Simulation summary

* largely disordered Pb/a-ZrO2: DFT (r2SCAN) (remark: a learned potential made the glass) work function of the parted electrode 3.787 eV, unrelaxed work of separation 0.267 J/m²
* Sn3W/a-ZrO2: DFT (r2SCAN) (remark: a learned potential made the glass) work function of the parted electrode 4.298 eV, unrelaxed work of separation 0.433 J/m²
* crystalline MoAlN2/a-ZrO2, with 4.5 interfacial O atoms per nm²: DFT (r2SCAN) (remark: a learned potential made the glass) work function of the parted electrode 6.073 eV
* largely disordered Ca3Mo on amorphous Al2O3: DFT (r2SCAN) (remark: a learned potential made the glass) work function of the parted electrode 2.787 eV, unrelaxed work of separation 3.296 J/m²
* largely disordered HfNi on amorphous HfO2: DFT (r2SCAN) (remark: a learned potential made the glass) work function of the parted electrode 3.510 eV, unrelaxed work of separation 4.393 J/m²
* crystalline CdW/a-ZrO2: DFT (r2SCAN) (remark: a learned potential made the glass) work function of the parted electrode 3.974 eV, unrelaxed work of separation 1.958 J/m²
* AgNb/a-ZrO2: DFT (r2SCAN) (remark: a learned potential made the glass) work function of the parted electrode 3.91 eV, unrelaxed work of separation 0.904 J/m²
* crystalline Hf3YN4 on amorphous HfO2 with 2 O/nm² between them: DFT (r2SCAN) (remark: a learned potential made the glass) work function of the parted electrode 4.234 eV, unrelaxed work of separation 4.177 J/m²
* crystalline AgIr on amorphous HfO2 with 2 O/nm² between them: DFT (r2SCAN) (remark: a learned potential made the glass) work function of the parted electrode 5.380 eV, unrelaxed work of separation 2.098 J/m²
* BeHf on amorphous ZrO2: DFT (r2SCAN) (remark: a learned potential made the glass) work function of the parted electrode 3.71 eV, unrelaxed work of separation 4.33 J/m²
* Sn3Tc/a-ZrO2: DFT (r2SCAN) (remark: a learned potential made the glass) work function of the parted electrode 4.29 eV, unrelaxed work of separation 0.419 J/m²
* crystalline Ni3Ti on amorphous HfSiO4 with 7 O/nm² between them: DFT (r2SCAN) (remark: a learned potential made the glass) work function of the parted electrode 4.505 eV, unrelaxed work of separation 2.218 J/m²